Within r2SCAN+rVV10, the 121Sb Mössbauer spectrum of Er2Na3SbTe6 [C2/m] is found to have a Sb isomer shift relative to InSb of -7.18 mm/s, a quadrupole coupling eQV_zz at the Sb site of 1.43 mm/s, a principal EFG component Vzz at the Sb site of -3.26 ×10²¹ V/m² and a (Vxx − Vyy)/Vzz at the Sb site of 0.02.
The 121Sb Mössbauer spectrum of HgTlSbS3 [P21/m] was studied in r2SCAN+rVV10, where its Sb isomer shift relative to InSb equals -6.22 mm/s, its quadrupole coupling eQV_zz at the Sb site equals 9.56 mm/s, its principal EFG component Vzz at the Sb site equals -21.8 ×10²¹ V/m² and its (Vxx − Vyy)/Vzz at the Sb site equals 0.02.
The 121Sb Mössbauer spectrum of Pd14NiSb [Amm2] was studied in DFT-r2SCAN, where its Sb isomer shift relative to InSb equals 1.77 mm/s, its quadrupole coupling eQV_zz at the Sb site equals 2.14 mm/s, its principal EFG component Vzz at the Sb site equals -4.88 ×10²¹ V/m² and its (Vxx − Vyy)/Vzz at the Sb site equals 0.26.
The 121Sb Mössbauer spectrum of BiAg2SbS4 [Imma] was studied in DFT-r2SCAN, where its Sb isomer shift relative to InSb equals -8.43 mm/s, its quadrupole coupling eQV_zz at the Sb site equals 0.50 mm/s, its principal EFG component Vzz at the Sb site equals -1.14 ×10²¹ V/m² and its (Vxx − Vyy)/Vzz at the Sb site equals 0.34.
The 121Sb Mössbauer spectrum of PdGeSb [P21/c] was studied in DFT-r2SCAN, where its Sb isomer shift relative to InSb equals -0.73 mm/s, its quadrupole coupling eQV_zz at the Sb site equals -3.34 mm/s, its principal EFG component Vzz at the Sb site equals 7.61 ×10²¹ V/m² and its (Vxx − Vyy)/Vzz at the Sb site equals 0.13.
The 121Sb Mössbauer spectrum of TlSbF6 [R-3m] was studied in DFT-r2SCAN, where its Sb isomer shift relative to InSb equals 9.87 mm/s, its quadrupole coupling eQV_zz at the Sb site equals 0.71 mm/s, its principal EFG component Vzz at the Sb site equals -1.61 ×10²¹ V/m² and its (Vxx − Vyy)/Vzz at the Sb site equals 0.00.